With DFT-r2SCAN, we obtain for Y2CrPt3Ge4 (space group P-4m2) an energy above the ground-state hull of 0.0 meV atom⁻¹, an atomisation energy per atom of 5.29 eV atom⁻¹, a total DOS at the Fermi energy of 0.32 per eV per atom, a band-structure Sommerfeld coefficient γ_band of 7.5 mJ/(mol K²), a ρ of 10.04 g/cm^3 and a formation energy with SOC of -0.848 eV atom⁻¹.
Calculations on Dy2CdTe4 (space group Fd-3m) with r²SCAN+rVV10 yield a heat capacity at constant volume (50 K) of 95.9 J/(mol K), a heat capacity at constant volume (100 K) of 145.6 J/(mol K), a heat capacity at constant volume (200 K) of 166.6 J/(mol K), a heat capacity at constant volume (298 K) of 170.8 J/(mol K), a heat capacity at constant volume (600 K) of 173.6 J/(mol K) and a heat capacity at constant volume (1000 K) of 174.3 J/(mol K).
With DFT-r2SCAN, we obtain for Sr3PdSn3Ge2 (space group P-62m) an energy above the ground-state hull of 62 meV atom⁻¹, an atomisation energy per atom of 3.64 eV atom⁻¹, a total DOS at the Fermi energy of 0.35 per eV per atom, a band-structure Sommerfeld coefficient γ_band of 7.47 mJ/(mol K²), a ρ of 6.14 g/cm^3 and a formation energy with SOC of -0.637 eV atom⁻¹.
With DFT-r2SCAN, we obtain for Mn2FeRuN4 (space group P1) an energy above the ground-state hull of 166 meV atom⁻¹, an atomisation energy per atom of 4.74 eV atom⁻¹, a total DOS at the Fermi energy of 0.45 per eV per atom, a band-structure Sommerfeld coefficient γ_band of 8.56 mJ/(mol K²) and a ρ of 6.16 g/cm^3.